We ran PBEsol+DMFT on HfZr2Ru4Ge2Si2 (Immm) and found that its electronic heat capacity coefficient γ is 12.93 mJ/(mol K²). When Fe2Ir (Cmcm) is calculated with DFT (r2SCAN), the energy above hull is 20 meV/atom, the cohesive energy is 5.64 eV/atom, the states at Fermi level is 0.41 per eV per atom, the unenhanced Sommerfeld coefficient is 2.85 mJ/(mol K²), the density is 12.9 g/cm³ and the formation energy with spin-orbit coupling is -0.153 eV/atom. When Co2Cu3Ni3 (Pm) is calculated with PBEsol+DMFT, the electronic heat capacity coefficient γ is 149.84 mJ/(mol K²). We ran DFT (r2SCAN) on Rh2PtAl3 (P4/mmm) and found that its energy above hull is 56 meV/atom, its cohesive energy is 5.65 eV/atom, its states at Fermi level is 0.48 per eV per atom, its unenhanced Sommerfeld coefficient is 6.72 mJ/(mol K²), its density is 9.79 g/cm³ and its formation energy with spin-orbit coupling is -1.079 eV/atom. We ran DFT (r2SCAN) on Ti2Rh (I4/mmm) and found that its isochoric heat capacity (50 K) is 10.8 J/(mol K), its isochoric heat capacity (100 K) is 37.2 J/(mol K), its isochoric heat capacity (200 K) is 61.2 J/(mol K), its isochoric heat capacity (298 K) is 68.1 J/(mol K), its isochoric heat capacity (600 K) is 73.2 J/(mol K) and its isochoric heat capacity (1000 K) is 74.1 J/(mol K). As measured, ZrNi2Sn (Heusler, Fm-3m) has a Sommerfeld coefficient of 8.36 mJ/(mol K²). We ran PBEsol+DMFT on ZrNi2Sn (P6_3/mmc) and found that its electronic heat capacity coefficient γ is 10.040 mJ/(mol K²). We ran PBEsol+DMFT on Co2ZrSi2 (I4/mmm) (under uniaxial strain of -3% in the [100] direction) and found that its electronic heat capacity coefficient γ is 6.470 mJ/(mol K²). When Sn3Se (Pmm2) is calculated with r2SCAN+rVV10, the energy above hull is 75 meV/atom, the cohesive energy is 3.44 eV/atom, the states at Fermi level is 0.35 per eV per atom, the unenhanced Sommerfeld coefficient is 3.32 mJ/(mol K²), the density is 6.61 g/cm³ and the formation energy with spin-orbit coupling is -0.159 eV/atom.